First-principles data

crystal, symmetry, method, result
KNaBa7Al12O24Te, R3m, "r2SCAN, harmonic", "lowest optical phonon at Γ (negative if imaginary) by r2SCAN 19 cm⁻¹; highest phonon at Γ without the LO shift by r2SCAN 953 cm⁻¹; lowest phonon among the waves that double the cell (negative if imaginary) by r2SCAN 21 cm⁻¹; most imaginary phonon (negative, or 0 if there is none) by r2SCAN 0 cm⁻¹; top of the phonon spectrum by r2SCAN 954 cm⁻¹; mean phonon frequency by r2SCAN 388 cm⁻¹"
HgZnS2, R3m, "r2SCAN, harmonic", "lowest optical phonon at Γ (negative if imaginary) by r2SCAN 37 cm⁻¹; highest phonon at Γ without the LO shift by r2SCAN 326 cm⁻¹; lowest phonon among the waves that double the cell (negative if imaginary) by r2SCAN 17 cm⁻¹; most imaginary phonon (negative, or 0 if there is none) by r2SCAN 0 cm⁻¹; top of the phonon spectrum by r2SCAN 335 cm⁻¹; mean phonon frequency by r2SCAN 176 cm⁻¹"
ScWOs, Cmcm, "r2SCAN+rVV10, harmonic", "lowest optical phonon at Γ (negative if imaginary) by r2SCAN 77 cm⁻¹; highest phonon at Γ without the LO shift by r2SCAN 258 cm⁻¹; lowest phonon among the waves that double the cell (negative if imaginary) by r2SCAN 43 cm⁻¹; most imaginary phonon (negative, or 0 if there is none) by r2SCAN 0 cm⁻¹; top of the phonon spectrum by r2SCAN 258 cm⁻¹; mean phonon frequency by r2SCAN 164 cm⁻¹"
cryolite-type Na3GaF6, -, "r2SCAN, harmonic", "lowest optical phonon at Γ (negative if imaginary) by r2SCAN 72 cm⁻¹; highest phonon at Γ without the LO shift by r2SCAN 539 cm⁻¹; lowest phonon among the waves that double the cell (negative if imaginary) by r2SCAN 48 cm⁻¹; most imaginary phonon (negative, or 0 if there is none) by r2SCAN 0 cm⁻¹; top of the phonon spectrum by r2SCAN 565 cm⁻¹; mean phonon frequency by r2SCAN 258 cm⁻¹"
HfCo3B2, P6/mmm, "r2SCAN, harmonic", "lowest optical phonon at Γ (negative if imaginary) by r2SCAN 132 cm⁻¹; highest phonon at Γ without the LO shift by r2SCAN 668 cm⁻¹; lowest phonon among the waves that double the cell (negative if imaginary) by r2SCAN -128 cm⁻¹; most imaginary phonon (negative, or 0 if there is none) by r2SCAN -128 cm⁻¹; top of the phonon spectrum by r2SCAN 745 cm⁻¹"